First-principles data

| Compound | Space group | Theory | Result |
|---|---|---|---|
| Pt1 Sb2 Sr2 | Cmc2_1, No. 36 | r2SCAN meta-GGA | density 6.69 g/cm³; energy above competing phases 69 meV/atom; cohesive energy 3.92 eV/atom |
| CrZr2AsSe4 | P3m1 | r2SCAN+rVV10 | density 5.52 g/cm³; energy above competing phases 58 meV/atom; cohesive energy 4.92 eV/atom; states at Fermi level 0.17 per eV per atom |